Within r²SCAN+U, DyFe6O34P8Rb7 [P-1] is found to have a mean Bader charge (Rb) of 0.90 e, a mean Bader charge (Dy) of 2.33 e, a mean Bader charge (Fe) of 1.97 e, a mean Bader charge (P) of 3.88 e and a mean Bader charge (O) of -1.51 e. Within r²SCAN+U, the silver copper oxide AgCuO2 [P2/m] is found to have a mean Bader charge (Ag) of 0.88 e, a mean Bader charge (Cu) of 1.11 e and a mean Bader charge (O) of -1.00 e. BaSr2Mg2 intermetallic [P4/mbm] was studied in r2SCAN, where its mean Bader charge (Ba) equals 0.57 e, its mean Bader charge (Sr) equals 1.12 e and its mean Bader charge (Mg) equals -1.41 e. GeV4Se8 [Imm2] was studied in r2SCAN, where its mean Bader charge (Ge) equals 0.91 e, its mean Bader charge (V) equals 1.36 e and its mean Bader charge (Se) equals -0.79 e. the yttrium scandium sulfide Y6ScS8 [Fm-3m] was studied in r2SCAN, where its mean Bader charge (Y) equals 1.81 e, its mean Bader charge (Sc) equals 1.74 e and its mean Bader charge (S) equals -1.58 e. Within r2SCAN, Ca3Cu3Ga8 intermetallic [Immm] is found to have a mean Bader charge (Ca) of 1.34 e, a mean Bader charge (Cu) of -0.33 e and a mean Bader charge (Ga) of -0.38 e. the calcium ruthenium gallium carbide Ca2Ru2Ga2C [C2/m] was studied in r2SCAN, where its mean Bader charge (Ca) equals 1.42 e, its mean Bader charge (Ru) equals -0.53 e, its mean Bader charge (Ga) equals -0.37 e and its mean Bader charge (C) equals -1.04 e. Within r2SCAN, Sc2Pd3In5 intermetallic [Cmc21] is found to have a mean Bader charge (Sc) of 1.56 e, a mean Bader charge (Pd) of -1.20 e and a mean Bader charge (In) of 0.10 e. LiAcNp2N4 [Cmcm] was studied in r2SCAN, where its mean Bader charge (Li) equals 0.84 e, its mean Bader charge (Ac) equals 1.97 e, its mean Bader charge (Np) equals 2.06 e and its mean Bader charge (N) equals -1.73 e. Within r2SCAN, Cl2N2O4PdRb2 [Cmce] is found to have a mean Bader charge (Rb) of 0.90 e, a mean Bader charge (Pd) of 0.75 e, a mean Bader charge (N) of 0.49 e, a mean Bader charge (Cl) of -0.61 e and a mean Bader charge (O) of -0.58 e. the manganese rhodium silicide Mn5Rh6Si [Immm] was studied in r2SCAN, where its mean Bader charge (Mn) equals 0.83 e, its mean Bader charge (Rh) equals -0.80 e and its mean Bader charge (Si) equals 0.68 e. the potassium sodium chromium hydride K2NaCrH6 [Fm-3m] was studied in r2SCAN, where its mean Bader charge (K) equals 0.80 e, its mean Bader charge (Na) equals 0.84 e, its mean Bader charge (Cr) equals 1.27 e and its mean Bader charge (H) equals -0.62 e. Nb2MoRh intermetallic [P4/mmm] was studied in r2SCAN, where its mean Bader charge (Nb) equals 0.89 e, its mean Bader charge (Mo) equals -0.54 e and its mean Bader charge (Rh) equals -1.23 e. the lithium titanium oxide Li8TiO6 [P63cm] was studied in r2SCAN, where its mean Bader charge (Li) equals 0.88 e, its mean Bader charge (Ti) equals 2.17 e and its mean Bader charge (O) equals -1.53 e. CdCl2FTl [P21/m] was studied in r²SCAN+rVV10, where its mean Bader charge (Tl) equals 0.82 e, its mean Bader charge (Cd) equals 1.26 e, its mean Bader charge (Cl) equals -0.65 e and its mean Bader charge (F) equals -0.79 e. Within r²SCAN+rVV10, C5H4ClIN4O [P21/c] is found to have a mean Bader charge (C) of 0.89 e, a mean Bader charge (H) of 0.49 e, a mean Bader charge (O) of -1.23 e, a mean Bader charge (N) of -1.29 e, a mean Bader charge (I) of 0.20 e and a mean Bader charge (Cl) of -0.17 e. Na2AgOsCl8 [P2/m] was studied in r²SCAN+rVV10, where its mean Bader charge (Na) equals 0.88 e, its mean Bader charge (Ag) equals 0.72 e, its mean Bader charge (Os) equals 1.65 e and its mean Bader charge (Cl) equals -0.52 e. ScAgGa [Imm2] was studied in r2SCAN, where its mean Bader charge (Sc) equals 1.56 e, its mean Bader charge (Ag) equals -0.98 e and its mean Bader charge (Ga) equals -0.57 e. Within r²SCAN+rVV10, Sr3As14 [P21/c] is found to have a mean Bader charge (Sr) of 1.50 e and a mean Bader charge (As) of -0.32 e. GdIO4W [C2/m] was studied in r2SCAN, where its mean Bader charge (Gd) equals 2.21 e, its mean Bader charge (W) equals 2.99 e, its mean Bader charge (O) equals -1.14 e and its mean Bader charge (I) equals -0.63 e. C8H24Cl2N2O [C2/c] was studied in r²SCAN+rVV10, where its mean Bader charge (C) equals 0.09 e, its mean Bader charge (H) equals 0.18 e, its mean Bader charge (O) equals -1.25 e, its mean Bader charge (N) equals -1.15 e and its mean Bader charge (Cl) equals -0.77 e. Within r²SCAN+U, NaMgVCl6 [P-31c] is found to have a mean Bader charge (Na) of 0.90 e, a mean Bader charge (Mg) of 1.74 e, a mean Bader charge (V) of 1.80 e and a mean Bader charge (Cl) of -0.74 e. A-site-ordered perovskite CeCu3Fe4O12 was studied in r²SCAN+U, where its mean Bader charge (Ce) equals 2.36 e, its mean Bader charge (Cu) equals 1.26 e, its mean Bader charge (Fe) equals 1.92 e and its mean Bader charge (O) equals -1.15 e. the lanthanum copper chloride LaCuCl4 [I41/amd] was studied in r²SCAN+rVV10, where its mean Bader charge (La) equals 2.13 e, its mean Bader charge (Cu) equals 0.69 e and its mean Bader charge (Cl) equals -0.70 e.